compound, space group, method, result
intermetallic Ca2MgIn3, "P3m1, No. 156", DFT-PBEsol, unit cell volume 158.4 Å³; number of formula units Z 1
intermetallic In5Al, "C2/m, No. 12", DFT-PBEsol, unit cell volume (12 atoms) 289.9 Å³
NbCrZn4, P63/mmc, DFT-PBE, unit cell volume 354.5 Å³; number of atoms in the cell 24
Ba4O9P2Ti5, "P4/mmm, No. 123", DFT-r2SCAN, unit cell volume 300.8 Å³; number of atoms in the cell 20
Br2Cl4K2Te, "I4/mmm, No. 139", DFT-HSE06, unit cell volume (Z = 2) 577.5 Å³
GST-124, "C2/m, No. 12", rev-vdW-DF2, unit cell volume (Z = 2) 435.5 Å³
AlCNb2 MAX phase, -, MACE-MPA-0 (machine-learned potential), unit cell volume (Z = 2) 118.3 Å³; volume per atom 14.79 Å³
Cr2AsO6, P312, DFT-r2SCAN, unit cell volume (Z = 1) 84.87 Å³; volume per atom 9.430 Å³